DFT results

We ran DFT (PBEsol) on ordered ZnTe0.5S0.5 [P-4m2] and found that its unit cell volume (4 atoms) is 93.43 Å³ and its volume per atom is 23.36 Å³.